{"compound": "InAs0.9375P0.0625/InAs0.8125P0.1875 on InAs0.9375P0.0625(001)", "method": "HSE06 + SOC", "CBM of InAs0.8125P0.1875 relative to InAs0.9375P0.0625 [eV]": 0.056, "VBM of InAs0.9375P0.0625 relative to InAs0.8125P0.1875 [eV]": 0.034, "computed energy gap of InAs0.9375P0.0625 [eV]": 0.357, "computed energy gap of InAs0.8125P0.1875 [eV]": 0.448}
{"compound": "La2Ni4AlSi3", "space_group": "P4mm", "method": "DFT (r2SCAN)", "ΔEf [eV per atom]": -0.70}
{"compound": "Ca2 Ir2 Pt1", "space_group": "Immm", "method": "DFT (r2SCAN)", "reflectivity at 450 nm [%]": 46, "reflectivity at 550 nm [%]": 44, "reflectivity at 633 nm [%]": 47, "reflectivity at 650 nm [%]": 48}
{"compound": "KMgGaF6", "space_group": "Imma", "method": "DFT (r2SCAN)", "VB1–VB2 splitting [eV]": 0.00}